Computed values

Crystal & Theory & Remark & Refractive index at 633 nm \\
\hline
amorphous In–Sn–O (26.4 at.% In, 11.3 at.% Sn and 62.3 at.% O) & r²SCAN with HSE06's shift & a learned potential made the glass & 2.123 \\
amorphous In–Sn–Zn–O (13.9 at.% In, 13.5 at.% Sn, 12.3 at.% Zn and 60.2 at.% O) & r²SCAN with HSE06's shift & a learned potential made the glass & 2.102 \\
amorphous Zn53Ga35Hf12 oxide & r²SCAN with HSE06's shift & a learned potential made the glass & 1.959 \\
amorphous In–Zn–Zr–O (19.2 at.% In, 10.4 at.% Zn, 10.4 at.% Zr and 60 at.% O) & r²SCAN with HSE06's shift & a learned potential made the glass & 2.099 \\
amorphous In–Si–O (28.6 at.% In, 9.5 at.% Si and 61.9 at.% O) & r²SCAN with HSE06's shift & a learned potential made the glass & 1.930 \\
amorphous Zn–Sn–Ga–In–O (11.2 at.% Zn, 10.8 at.% Sn, 9.6 at.% Ga, 8.4 at.% In and 59.9 at.% O) & r²SCAN with HSE06's shift & a learned potential made the glass & 2.036 \\
amorphous Sn44In29Ga27 oxide & r²SCAN with HSE06's shift & a learned potential made the glass & 2.062 \\
amorphous Zn49Ga32Sn19 oxide & r²SCAN with HSE06's shift & a learned potential made the glass & 2.001 \\
amorphous B43N29C28 at 3.231 g/cm³ & r²SCAN with HSE06's shift & a learned potential made the glass; this method failed a lab check: refractive index & 2.662 \\
amorphous SiC0.389 (mass density 2.301 g cm⁻³) & r²SCAN with HSE06's shift & a learned potential made the glass; this method failed a lab check: refractive index & 3.726 \\